Computed values

r2SCAN meta-GGA gives Nb2CrMn3 in R-3m a real relative permittivity (n² − k²) at 633 nm of 3.5 and an ε2 at 633 nm of 31.

r2SCAN meta-GGA gives Ni9VSc2 in P4/mmm a real relative permittivity (n² − k²) at 633 nm of 8.0 and an ε2 at 633 nm of 37.

r2SCAN meta-GGA predicts that PdAsSe in P21/c has a real relative permittivity (n² − k²) at 633 nm of 5.1 and an ε2 at 633 nm of 18.

r2SCAN meta-GGA gives Y4IrZn3 in P4/mmm a real relative permittivity (n² − k²) at 633 nm of -3.3 and an ε2 at 633 nm of 15.

r2SCAN meta-GGA gives InAu3Zr4 in P4/mmm a real relative permittivity (n² − k²) at 633 nm of -1.1 and an ε2 at 633 nm of 11.

r2SCAN meta-GGA gives La2Ni3PtP4 in P-4m2 a real relative permittivity (n² − k²) at 633 nm of 1.8 and an ε2 at 633 nm of 17.

r2SCAN meta-GGA predicts that Au2Pd2Ti in C2/m has a real relative permittivity (n² − k²) at 633 nm of 6.5 and an ε2 at 633 nm of 29.

r2SCAN meta-GGA predicts that VLaSi3 in P63/mmc has a real relative permittivity (n² − k²) at 633 nm of 16 and an ε2 at 633 nm of 25.

r2SCAN meta-GGA predicts that Nb2P5 in Pnma has a real relative permittivity (n² − k²) at 633 nm of 16 and an ε2 at 633 nm of 15.

r2SCAN meta-GGA predicts that Al8Y3La in R3m has a real relative permittivity (n² − k²) at 633 nm of -2.1 and an ε2 at 633 nm of 32.

r2SCAN meta-GGA predicts that Zn5Ir6Ti in Cmmm has a real relative permittivity (n² − k²) at 633 nm of 5.1 and an ε2 at 633 nm of 15.

r2SCAN meta-GGA gives Hf2MoZn in P4/mmm a real relative permittivity (n² − k²) at 633 nm of 4.1 and an ε2 at 633 nm of 18.